Computed values

With r2SCAN+U, we obtain for NiTeO₃ (nickel tellurite) (#61) a unit cell volume (Z = 8) of 562.0 Å³.